First-principles data

| formula | symmetry | method | cell volume V (20 atoms) [Å³] | volume per atom [Å³] |
|---|---|---|---|---|
| HfTi4N5 | I4/m | GFN1-xTB (tight binding) | 186.3 | 9.314 |